wurtzite GaN (P63mc) (temperature: 300) was studied in r2SCAN meta-GGA, where its lattice thermal conductivity in its best direction at 300 K by the Boltzmann equation in r2SCAN equals 232.22 W/(m K), its mean lattice thermal conductivity with one isotope of each element at 300 K by the Boltzmann equation in r2SCAN equals 314.73 W/(m K), its share of the heat-carrying phonons' scattering that is by four-phonon collisions at 300 K by the Boltzmann equation in r2SCAN equals 6.0 %, its free path beyond which half of the heat is carried at 300 K by the Boltzmann equation in r2SCAN equals 356.7 nm, its lattice thermal conductivity along a at 300 K by the Boltzmann equation in r2SCAN equals 229.64 W/(m K) and its lattice thermal conductivity along b at 300 K by the Boltzmann equation in r2SCAN equals 229.64 W/(m K). In experiments on it, the thermal conductivity is 2 W/(cm K) (single crystal, 1e+18 carriers per cm³, in the basal plane, 298 K, n-type, laser flash).
tetragonal CdZnSn2As4 (I-4, no. 82) was studied in r²SCAN+rVV10, where its lattice thermal conductivity in its best direction at 300 K by the Boltzmann equation in r2SCAN equals 10.30 W/(m K).
Within r2SCAN meta-GGA, monoclinic Ca3Ga2N4 (C2/c, no. 15) is found to have a lattice thermal conductivity in its best direction at 300 K by the Boltzmann equation in r2SCAN of 5.70 W/(m K).
Within r2SCAN meta-GGA, hexagonal perovskite Ba5Nb4O15 is found to have a lattice thermal conductivity in its best direction at 300 K by the Boltzmann equation in r2SCAN of 2.92 W/(m K).
tetragonal CuSnIrS4 (P4122, no. 91) (temperature: 300) was studied in r²SCAN+rVV10, where its lattice thermal conductivity in its best direction at 300 K by the Boltzmann equation in r2SCAN equals 8.78 W/(m K), its mean lattice thermal conductivity with one isotope of each element at 300 K by the Boltzmann equation in r2SCAN equals 8.27 W/(m K), its share of the heat-carrying phonons' scattering that is by four-phonon collisions at 300 K by the Boltzmann equation in r2SCAN equals 7.4 %, its free path beyond which half of the heat is carried at 300 K by the Boltzmann equation in r2SCAN equals 128.3 nm, its lattice thermal conductivity along a at 300 K by the Boltzmann equation in r2SCAN equals 7.87 W/(m K) and its lattice thermal conductivity along b at 300 K by the Boltzmann equation in r2SCAN equals 7.87 W/(m K).
Within r2SCAN meta-GGA, KVO2(SeO4)·H2O (P21/c) is found to have a lattice thermal conductivity in its best direction at 300 K by the Boltzmann equation in r2SCAN of 1.77 W/(m K).
Within r2SCAN meta-GGA, monoclinic CuMgInTe3 (Cm, no. 8) is found to have a lattice thermal conductivity in its best direction at 300 K by the Boltzmann equation in r2SCAN of 7.35 W/(m K).
rhombohedral Lu2(CN2)3 (R-3c, no. 167) was studied in r2SCAN meta-GGA, where its lattice thermal conductivity in its best direction at 300 K by the Boltzmann equation in r2SCAN equals 4.65 W/(m K).